Simulation summary

## NaBiReTcO₆ in R3
r2SCAN results
modulus of rigidity (G): 63 GPa
Young's modulus: 165 GPa

## AuCu3-type TmIn₃(100) deposited on monoclinic TaON(111̄)
r2SCAN+rVV10 with HSE06 band edges results
remark: this method failed a lab check: a barrier's change between two metals on one substrate; 4f levels left out
Schottky barrier to the conduction band: 0.34 eV
Schottky barrier to the valence band: 2.74 eV

## Ba₄Ca₂NdAgHf₈O₂₄ in Pmm2
r2SCAN results
remark: 4f moments left out
net spin moment: 0.00 Bohr magnetons per atom

## thallium mercury fluoride (TlHg₃F₇) in C2/m
r2SCAN results
effective mass of holes at 2° to the c-axis: 1.7 m0
hole mass 2° off the bc-plane normal: 3.4 m0
m*_h,b: 6.0 m0

## MAX-phase Ti₂AlN(0001) deposited on rhombohedral B₆As(011̄2)
r2SCAN+rVV10 with HSE06 band edges results
remark: this method failed a lab check: a barrier's change between two metals on one substrate
Schottky barrier to the conduction band: 1.11 eV
Schottky barrier to the valence band: 2.28 eV

## intermetallic TiRh₂Al₃ in P4/mmm
r2SCAN results
softest optical mode frequency at q = 0 (negative if unstable): 117.6 1/cm

## AlC₆As in P6₃mc
r2SCAN results
remark: without LO-TO splitting
maximum zone-center phonon frequency (no LO-TO splitting): 2088 1/cm

## MoSeTe in P3̄m1
BEEF-vdW results
DOS near E_F (about ±0.2 eV): 0.471 states/eV per atom